Computed values

PdNpI₆ (C2/m, No. 12) by r2SCAN+rVV10 -> separation of the two highest valence bands in the VBM spin channel 0.02 eV